First-principles data

DFT-r2SCAN run on SrBiO₂Br in Cmcm finished: mean on-site interatomic force constant (IFC) for Sr = 102 N/m, mean on-site interatomic force constant (IFC) for Bi = 256 N/m, mean on-site interatomic force constant (IFC) for O = 155 N/m, mean on-site interatomic force constant (IFC) for Br = 30 N/m